Crystal; Space group; Method; Remark; Result
CoCu; P-3m1; PBE; other calculations of this phase find no net moment; magnetic moment 1.60 μB per formula unit
Ga2Co5Fe; I4/mmm, No. 139; r2SCAN; -; net magnetisation per formula unit 10.92 Bohr magnetons